Sc2TiGaC in P4/mmm by r²SCAN => daylight through a 10 nm film 18 %, width of hyperbolic range 0.00 eV, mean interband ε2 from 800 to 2500 nm 8.0
K2TcOCl5 in Pnma by r2SCAN+rVV10 shifted to the HSE06 gap => refractive index at long wavelengths 1.88, electronic permittivity 3.53, refractive index at 589 nm 1.96, birefringence at long wavelengths 0.018, birefringence at 589 nm 0.012, onset of direct absorption at 1 per μm 2.32 eV
ThSe2Cl2 in C2/m by r2SCAN+D3(BJ) => mean distance from Th to its 8 nearest neighbours 2.891 Å
MnGe2 in I4/mmm by HSE => density of states within about 0.2 eV of the Fermi level 0.413 states/eV per atom, spin polarisation near the Fermi level -30.08 %, largest spin moment on one atom 4.161 μB
Al7BN8 in Cm, La on the Al site (La_Al), 4b position, fractional coordinates 0.34, 0.24, 0.17, optimal growth conditions for forming the defect by r2SCAN with HSE06 band edges (remark: further charges may be stable) => formation energy with Fermi level in mid gap 3.35 eV
La2Co2PbGe3Si2 in C2 by HSE => theoretical band gap 0.0 eV
SrSn2Te4 in Cmcm by r2SCAN+rVV10 => wavelength (dip in reflectance) 540 nm, reflectance (dip in reflectance) 45 %
NaCaMn2(HPO4)2(PO4) in C2/c by HSE => sizes of the largest moments within atomic spheres (Mn) 4.28 μB